double perovskite NbInBa₂O₆, V_In defect, in the growth that favours it most by r²SCAN with HSE06 band edges -> formation energy (EF = Eg/2) 0.47 eV
PtCuBa₃O₆ in C2/c by DFT (r2SCAN) -> C46 -5.8 GPa
amorphous 70.1SiO₂–22.1La₂O₃–7.8P₂O₅ (mol%) by DFT (r2SCAN) (remark: a learned potential made the glass) -> ε(0) 9.38
rutile SnO2 in P42/mnm by DFT (PBEsol) -> Debye temperature (elastic) 517.6 K; vs lab value: Debye temperature = 570 K
AlAgBa₂S₄ in P2₁/c by r²SCAN+rVV10 -> electron DOS effective mass 0.55 m0, electron effective density of states (Nc) at room temperature 1e+19 per cm³, energy separation between the two lowest conduction bands 0.41 eV, effective mass of a hole (m*h) 1.2 m0, hole DOS effective mass 2.0 m0, effective density of states for holes at room temperature 6.9e+19 per cm³
YPb₂SbO₆ in R3 by HSEsol -> calculated VBM–CBM gap 4.08 eV
Y₂S₃O₁₂ in R3̄c by DFT (r2SCAN) -> calculated smallest valence-to-conduction band separation at the same k-point 6.64 eV
Ca2FeSbO6 in I4/m by r²SCAN+U -> electron DOS effective mass 1.7 m0, electron effective density of states (Nc) at room temperature 5.4e+19 per cm³, energy offset of the next same-spin conduction band 0.20 eV, effective mass of a hole (m*h) 1.7 m0, hole DOS effective mass 3.3 m0, effective density of states for holes at room temperature 1.5e+20 per cm³
TiMg₆O₈ in Fm3̄m, V_O defect, site 24e at 0.23 0 0 by r²SCAN with HSE06 band edges (remark: further charges may be stable) -> ZPL energy for hole capture by the +1 charge state 3.01 eV, relaxation energy for hole capture in charge state +1 1.21 eV, mean phonon energy ħω for hole capture at q = +1 64 meV, lower bound to the Huang-Rhys S factor for hole capture at a centre in charge state +1 18.7, classical barrier for nonradiative hole capture in charge state +1 0.67 eV, PL band maximum ħω_max for radiative capture of a VBM hole in charge state +1 1.80 eV
NiMgCaH₄ in P2₁3 by hybrid DFT (HSE06) -> optical dielectric constant 6.08, optical index n 2.46, optical birefringence 0.000, sub-gap reflectivity R 0.179, electronic polarizability 11.3 Å³ per formula unit
ScLiNa₂Cl₆ in R3 by r²SCAN shifted to the HSE06 gap -> E_onset (direct absorption, α = 1/μm) 5.68 eV, calculated offset of the absorption onset above the band gap 0.06 eV, E_onset (direct absorption, α = 10/μm) 5.74 eV, optical absorption coefficient for vertical transitions at a wavelength of 589 nm 0.00 per μm, photovoltaic efficiency limit of a 0.5 μm film from direct optical transitions 0.0 %
CdHg3Se2Te2 in R3m, (11-20) surface, 8.9 Å film by DFT (r2SCAN) -> ⟨dNN⟩ 2.672 Å, slab thickness between the outermost nuclei 7.706 Å, minimum nearest-neighbour distance 2.584 Å
P-421c Pd4Se(110) on P-3m1 BaMg2As2(10-11) by r²SCAN+rVV10 with HSE06 band edges (remark: this method failed a lab check: a barrier's change between two metals on one substrate) -> ΦBn 1.10 eV, ΦBp 0.475 eV
tetragonal Sn (110) on top of cubic ZnS (110) by r²SCAN+rVV10 -> d_min (film–substrate) 2.59 Å, interfacial dipole -0.580 eV
AlAg₂BS₄ in I4̄, F_S defect, in the growth that favours it most by r²SCAN with HSE06 band edges -> E_f(q = +1, EF = E_VBM) 0.17 eV, E_f(q = -1, EF = E_VBM) 4.59 eV, E_f(q = -2, EF = E_VBM) 7.78 eV, E_f(q = -3, EF = E_VBM) 10.90 eV
Au₃GeSb₂ in I4/mmm by DFT (r2SCAN) -> product of resistivity and electron mean free path along the least favourable axis 16.8 ×10⁻¹⁶ Ω m²
Na2ZnCl4 in Pnma, (100) surface, ending in Na over 2 Cl by DFT (r2SCAN) -> surface energy σ 0.22 J/m²
InNaCs₂I₄ in P2/m, +1% biaxial strain in the (001) plane by DFT (r2SCAN) -> lowest optical-branch frequency at the BZ center (negative for an imaginary mode) 17.16 cm-1, one-third of the trace of the high-frequency dielectric tensor 3.376, polarization-averaged long-wavelength refractive index 1.837
FrUSbO6 in Imma by DFT (r2SCAN) -> electron DOS effective mass 19 m0, electron effective density of states (Nc) at room temperature 2.1e+21 per cm³, energy separation between the two lowest conduction bands 0.00 eV, effective mass of a hole (m*h) 1.7 m0, hole DOS effective mass 1.6 m0, effective density of states for holes at room temperature 4.9e+19 per cm³
Rh₆MgAs₄(101̄1) surface in P6̄m2, top layer Rh, then Mg and, on the other side, top layer As, then 2 Rh by DFT (r2SCAN) -> average surface formation energy 1.23 J/m², mean direction-averaged surface stress (tensile positive) 1.1 N/m
FeB₄(101̄0) surface in P6₃/mmc, 7.4 Å film by hybrid DFT (HSE06) (remark: doubtful: it includes the strain energy of another functional's geometry) -> surface energy σ 2.43 J/m²
Ca2MgSb2 in Cmc21 by r²SCAN+rVV10 and r²SCAN -> longitudinal piezoelectric e constant maximised over direction 0.93 C m⁻², maximum longitudinal piezoelectric strain constant 48.0 pC/N, highest piezoelectric d constant for shear deformation 54.6 pC/N, unsigned hydrostatic piezo coefficient dh 22.4 pC/N, largest longitudinal piezoelectric voltage constant 215 mV m/N, maximum piezoelectric coupling k² for the thickness mode 13.7 %
VTi₄S₈ in R3̄m by hybrid DFT (HSE06) -> calculated VBM–CBM gap 0.00 eV
MgCaSe₂ in R3̄m, F_Se defect by r²SCAN with HSE06 band edges -> no. of unpaired electrons for defect charge +1 0.00, no. of unpaired electrons for defect charge 0 1, no. of unpaired electrons for defect charge -1 0.00